Computed values

r2SCAN+U gives Ce₂Tl₅Br₁₂ (space group C2/m, monoclinic) a Ce magnetic moment of 1.01 μ_B.
r²SCAN gives Mo3FeNiN (space group P213) a Mo magnetic moment of -0.05 μ_B, a Fe magnetic moment of 2.89 μ_B and a Ni magnetic moment of 0.26 μ_B.